| formula | method | remark | result |
|---|---|---|---|
| InSe(0001) [P6₃/mmc] deposited on hexagonal MnTe(0001) | r2SCAN+rVV10 | - | W_sep 0.182 J m⁻²; minimum distance across the interface d_min 4.00 Å; interfacial dipole 0.118 eV |
| cubic ZrMo₂(110) deposited on orthorhombic Ca₂Si(011) | r2SCAN+rVV10 | this method failed a lab check: work of separation | W_sep 2.50 J m⁻² |
| Im-3m Ta(100) on Fm-3m MnS(100) | r2SCAN+rVV10 | this method failed a lab check: work of separation | W_sep 2.44 J m⁻² |
| perovskite YScO₃(100) deposited on cubic LaN(100) | r2SCAN+rVV10 | - | W_sep 1.04 J m⁻²; minimum distance across the interface d_min 2.26 Å; interfacial dipole 0.627 eV |
| Cmcm LaRh(010) on Cmcm ZrGe2(021) | r2SCAN+rVV10 | - | W_sep 1.97 J m⁻²; minimum distance across the interface d_min 2.47 Å; Φ(LaRh) − Φ(ZrGe₂) -1.94 eV |
| cubic BaO(100) deposited on rhombohedral Th₃N₄(0001) | r2SCAN+rVV10 | - | W_sep 0.79 J m⁻²; minimum distance across the interface d_min 2.24 Å; interfacial dipole -2.03 eV |
| tetragonal NbP(001) deposited on cubic Fe(110) | r2SCAN+rVV10 | - | W_sep 4.38 J m⁻² |
| fcc Pt(111) deposited on cubic VH₂(111) | r2SCAN+rVV10 | - | W_sep 3.29 J m⁻²; minimum distance across the interface d_min 1.84 Å; Φ(Pt) − Φ(VH₂) 1.24 eV |
| Pnma SrZrO3(010) on Pbam PbZrO3(001) | r2SCAN+rVV10 | - | W_sep 2.76 J m⁻²; minimum distance across the interface d_min 2.06 Å; interfacial dipole -1.29 eV |
| hexagonal WN(10-10) deposited on tetragonal MnPd(001) | r2SCAN+rVV10 | - | W_sep 2.87 J m⁻²; minimum distance across the interface d_min 2.15 Å; Φ(WN) − Φ(MnPd) 0.604 eV |
| CsCl-type LiTl(111) deposited on hexagonal Ti₅Si₃(0001) | r2SCAN+rVV10 | - | W_sep 2.03 J m⁻²; minimum distance across the interface d_min 2.67 Å; Φ(LiTl) − Φ(Ti₅Si₃) 0.613 eV |
| rock-salt MgO(100) deposited on cubic BAs(100) | r2SCAN+rVV10 | - | W_sep 1.10 J m⁻²; minimum distance across the interface d_min 1.53 Å; interfacial dipole -2.70 eV |